Cr3Si-type PtMo₃ by LDA -> cell volume (Z = 2) 119.1 Å³
trigonal MgOHBr (No. 164) by r2SCAN+rVV10 -> unit cell volume 115.5 Å³, number of atoms in the cell 8
monoclinic AlCs₂Cl₅ (No. 14) by r2SCAN+rVV10 -> conventional cell volume 1066 Å³, number of atoms in the cell 32
rhombohedral Co₃IrRu₃ (No. 160) by MACE-MPA-0 (machine-learned potential) -> cell volume V (hexagonal axes, 21 atoms) 272.4 Å³, volume per atom 12.97 Å³
tetragonal Co₃Fe₃B₂Sb (No. 132) by PBEsol -> conventional cell volume 398.5 Å³, number of formula units Z 4
monoclinic AgSeO₃ (No. 11) by r2SCAN+D4 -> conventional cell volume 244.7 Å³, number of formula units Z 4
monoclinic Hg₂SbPO₄I₂ (No. 6) by LDA -> unit-cell volume (10 atoms) 196.8 Å³
tetragonal Cu₄Ni₃Ru (No. 115) by PBEsol -> unit cell volume (8 atoms) 90.43 Å³
tetragonal MnCaSi (No. 129) by r2SCAN -> conventional cell volume (6 atoms) 124.4 Å³
hexagonal GaB₅N₃Sb₃ (No. 187) by rev-vdW-DF2 -> unit cell volume (12 atoms) 185.9 Å³
BaCrPF (P4/nmm) by r2SCAN -> unit cell volume 164.5 Å³, number of formula units Z 2
PtNi3Sn2Si2 (Pm) by PBE -> volume of the conventional unit cell 123.7 Å³, number of formula units Z 1
Ru2VSi (Fm-3m) by B3LYP -> volume of the unit cell 211.5 Å³, number of atoms in the cell 16, volume per atom 13.22 Å³
tetragonal AlCu₂Ta (No. 123) by PET-OMat-S (machine-learned potential) -> unit cell volume (4 atoms) 56.06 Å³
orthorhombic SiO₂ (No. 40) by MACE-MPA-0 (machine-learned potential) -> cell volume (Z = 8) 381.7 Å³
trigonal AgYS₂ (No. 156) by PBEsol -> unit cell volume 89.17 Å³, number of atoms in the cell 4
monoclinic HgCd₄TeSSe₃ (No. 6) by PET-OMAD-S+D3(BJ) (machine-learned potential) -> unit-cell volume 553.9 Å³, number of atoms in the cell 20
monoclinic AlCo₃Fe₂ (No. 12) by HSE06 -> volume of the conventional unit cell 145.1 Å³, number of formula units Z 2, volume per atom 12.09 Å³
monoclinic AlNa₃F₆ by PBE -> cell volume (Z = 2) 246.2 Å³
orthorhombic TaNb₂C₃ (No. 71) by PBEsol -> unit cell volume 131.9 Å³, number of formula units Z 2, volume per atom 10.99 Å³
monoclinic VMnNaO₄ (No. 9) by r2SCAN+U -> unit-cell volume 358.1 Å³, number of atoms in the cell 28
Ca4HgO5 (I4/m) by HSE06 -> volume of the unit cell (20 atoms) 277.1 Å³, volume per atom 13.85 Å³
GeTe (Fmmm) by rVV10 (remark: doubtful: it relaxed to a cell whose proportions differ from the given one's by over 8%) -> unit cell volume 466.3 Å³, number of formula units Z 8, volume per atom 29.15 Å³
hexagonal SbSeCl (No. 186) by rVV10 -> cell volume (Z = 2) 172.1 Å³, volume per atom 28.68 Å³
vacancy-ordered double perovskite Cs₂TeI₆ by HSE06+D3 -> volume of the unit cell 1517 Å³, number of atoms in the cell 36, volume per atom 42.15 Å³
YScInGa (P4mm) by r2SCAN -> unit-cell volume 90.00 Å³, number of formula units Z 1
orthorhombic PtV₂Si₂ (No. 71) by HSE06 -> unit cell volume (10 atoms) 136.2 Å³
orthorhombic VYB₄ (No. 55) by r2SCAN -> conventional cell volume 240.0 Å³, number of formula units Z 4
hexagonal Cr₄GeC₂As (No. 187) by HSE06 (remark: doubtful) -> conventional cell volume 100.3 Å³, number of atoms in the cell 8
monoclinic CuHo₂B₄O₁₀ (No. 14) by r2SCAN -> conventional cell volume 305.3 Å³, number of formula units Z 2
monoclinic RbBrF₂ (No. 12) by r2SCAN+rVV10 -> unit cell volume 172.5 Å³, number of atoms in the cell 8
monoclinic GaAl₃PBi₃ (No. 8) by HSE06 -> unit-cell volume 458.8 Å³, number of atoms in the cell 16